Compound & Space group & System & Theory & Result \\
\hline
B2 Co2 Sm1 & I4/mmm, No. 139 & - & r²SCAN+rVV10 & V/N 12.1 Å³/atom \\
potassium copper oxide (KCuO) & I4/mmm & for T = 300 K & DFT-r2SCAN & third-order anharmonic force in classically sampled thermal configurations as a percent of the harmonic force 26; four-phonon percentage of the total scattering rate of heat-carrying phonons 10; coherences' conductivity κ$_C$ as a percentage of total lattice thermal conductivity 6 \\